First-principles data

crystal; space group; functional; result
ZrNb2W; P4/mmm; DFT-r2SCAN; "E_hull 118 meV/atom; cohesion energy 6.56 eV/atom; D(E_F) 1.36 per eV per atom; Sommerfeld parameter γ from the bare DOS at E_F 12.80 mJ/(mol K²); density 10.3 g/cm3; formation energy per atom including spin-orbit coupling 0.075 eV/atom"
orthorhombic CoMnP; Pnma, no. 62; DFT-r2SCAN; "E_hull 0.0 meV/atom; cohesion energy 4.42 eV/atom; D(E_F) 0.29 per eV per atom; Sommerfeld parameter γ from the bare DOS at E_F 2.04 mJ/(mol K²); density 7.10 g/cm3"
cubic AlCuPtMg; F-43m, no. 216; DFT-r2SCAN; "E_hull 44 meV/atom; cohesion energy 4.36 eV/atom; D(E_F) 0.28 per eV per atom; Sommerfeld parameter γ from the bare DOS at E_F 2.64 mJ/(mol K²); density 8.96 g/cm3; formation energy per atom including spin-orbit coupling -0.630 eV/atom"
tetragonal Cu3Mg5; P4/mmm, no. 123; DFT-r2SCAN; "E_hull 48 meV/atom; cohesion energy 2.58 eV/atom; D(E_F) 0.27 per eV per atom; Sommerfeld parameter γ from the bare DOS at E_F 5.04 mJ/(mol K²); density 3.83 g/cm3"
tetragonal AlPt3Ca2Si4; P-4m2, no. 115; DFT-r2SCAN; "E_hull 20 meV/atom; cohesion energy 5.26 eV/atom; D(E_F) 0.35 per eV per atom; Sommerfeld parameter γ from the bare DOS at E_F 8.3 mJ/(mol K²); density 7.65 g/cm3; formation energy per atom including spin-orbit coupling -0.900 eV/atom"
tetragonal BeCoNpP2; I-4m2, no. 119; DFT-r2SCAN; "E_hull 65 meV/atom; cohesion energy 4.72 eV/atom; D(E_F) 0.50 per eV per atom; Sommerfeld parameter γ from the bare DOS at E_F 5.95 mJ/(mol K²); density 8.58 g/cm3; formation energy per atom including spin-orbit coupling -0.774 eV/atom"
orthorhombic Zn3CuSc3; Imm2, no. 44; DFT-r2SCAN; "E_hull 59 meV/atom; cohesion energy 3.23 eV/atom; D(E_F) 0.69 per eV per atom; Sommerfeld parameter γ from the bare DOS at E_F 11.41 mJ/(mol K²); density 5.22 g/cm3"
GdTe2; P4/nmm; r²SCAN+rVV10; "E_hull 6 meV/atom; cohesion energy 4.49 eV/atom; D(E_F) 0.20 per eV per atom; Sommerfeld parameter γ from the bare DOS at E_F 1.41 mJ/(mol K²); density 7.80 g/cm3; formation energy per atom including spin-orbit coupling -1.388 eV/atom"
Cu3O2; R-3m; DFT-r2SCAN; "E_hull 129 meV/atom; cohesion energy 3.96 eV/atom; D(E_F) 0.19 per eV per atom; Sommerfeld parameter γ from the bare DOS at E_F 2.25 mJ/(mol K²); density 5.89 g/cm3"
CaLa3Si8; P-4m2; DFT-r2SCAN; "E_hull 3 meV/atom; cohesion energy 4.90 eV/atom; D(E_F) 0.38 per eV per atom; Sommerfeld parameter γ from the bare DOS at E_F 10.7 mJ/(mol K²); density 4.36 g/cm3"
tetragonal GaZnIr2; P4/mmm, no. 123; DFT-r2SCAN; "E_hull 11 meV/atom; cohesion energy 5.03 eV/atom; D(E_F) 0.21 per eV per atom; Sommerfeld parameter γ from the bare DOS at E_F 2.04 mJ/(mol K²); density 15.83 g/cm3; formation energy per atom including spin-orbit coupling -0.366 eV/atom"
orthorhombic Al4CuSc; Cmcm, no. 63; DFT-r2SCAN; "E_hull 71 meV/atom; cohesion energy 4.05 eV/atom; D(E_F) 0.35 per eV per atom; Sommerfeld parameter γ from the bare DOS at E_F 4.92 mJ/(mol K²); density 3.65 g/cm3"
orthorhombic Ru2DySiC; Cmcm, no. 63; DFT-r2SCAN; "E_hull 0.0 meV/atom; D(E_F) 0.45 per eV per atom; Sommerfeld parameter γ from the bare DOS at E_F 5.25 mJ/(mol K²); density 9.03 g/cm3"
hexagonal SnCo3Mg2; P6_3/mmc, no. 194; DFT-r2SCAN; "E_hull 118 meV/atom; cohesion energy 3.49 eV/atom; D(E_F) 0.44 per eV per atom; Sommerfeld parameter γ from the bare DOS at E_F 6.18 mJ/(mol K²); density 6.22 g/cm3; formation energy per atom including spin-orbit coupling -0.013 eV/atom"
rhombohedral CuRh2Sc4; R-3m, no. 166; DFT-r2SCAN; "E_hull 42 meV/atom; cohesion energy 5.07 eV/atom; D(E_F) 0.62 per eV per atom; Sommerfeld parameter γ from the bare DOS at E_F 10.22 mJ/(mol K²); density 5.71 g/cm3"
cubic Cr4ZnAgS8; F-43m, no. 216; DFT-r2SCAN; "E_hull 12 meV/atom; cohesion energy 3.92 eV/atom; D(E_F) 0.47 per eV per atom; Sommerfeld parameter γ from the bare DOS at E_F 15.5 mJ/(mol K²); density 4.14 g/cm3"